rMS-RPBEl run on CsEuS2 [P63/mmc] finished: magnetic moment = 6.0 μB/formula unit
DFT (r2SCAN) run on HfNiBe [P4/nmm] finished: net magnetic moment = 0.00 μB per formula unit
RPBE run on Mn3Rh3Sn2 [P4mm] (remark: another spin order may be lower) finished: magnetic moment = 8.80 μB per formula unit
DFT-PBEsol run on Ni2AuZn [P4/mmm] finished: net magnetisation per formula unit = 0.48 μB
r2SCAN+rVV10 run on AcI3 [P63/m] finished: net moment per formula unit = 0.00 μB
r2SCAN+U run on TlBiMnF6 [P-31c] finished: magnetic moment per formula unit = 5.00 μB
DFT (r2SCAN) run on SrPd7 [P63/mmc] (remark: the magnetic order is undecided) finished: total magnetic moment = 1.0 μB per formula unit
DFT (r2SCAN) run on Na2Th8(CN2)5N8 [I4/mmm] finished: magnetic moment = 0.00 μB per formula unit